r2SCAN+rVV10 predicts that Fe2CoPt (space group P4/mmm, #123) has a magnetic moment of 0.00 μB/formula unit. DFT (r2SCAN) gives Mg2WO5 (space group Cmcm) a magnetic moment of 0.00 μB/formula unit. DFT-LDA gives MnPtCoAl (space group F-43m) a magnetic moment of 4.96 μB/formula unit. DFT (PBE) predicts that Hf3Nb2Si3 (space group P6_3/mcm, #193) has a magnetic moment of 0.00 μB/formula unit. rev-vdW-DF2 gives CrVTe4 (space group P2/m) a magnetic moment of 3.62 μB/formula unit. r2SCAN+U gives MgMn2(PO4)2 (space group P2_1/c, #14) a magnetic moment of 0.00 μB/formula unit. DFT (r2SCAN) predicts that MoFe4Ni (space group F-43m) has a magnetic moment of 7.83 μB/formula unit. r2SCAN+U gives CsRbNaFeF6 (space group F-43m, #216) a magnetic moment of 0.00 μB/formula unit. DFT (PBEsol) predicts that Cr2C (space group Pbcn) has a magnetic moment of 0.00 μB/formula unit. DFT (PBEsol) predicts that Ba2Sr2Tl (space group I4/mmm, #139) has a magnetic moment of 0.00 μB/formula unit. revTPSS gives perovskite potassium nickel trifluoride (space group Pm-3m, #221) (remark: in its own antiferromagnetic order) a magnetic moment of 0.00 μB/formula unit. DFT (r2SCAN) gives Ac2Ni3O9 (space group I23) a magnetic moment of 0.00 μB/formula unit.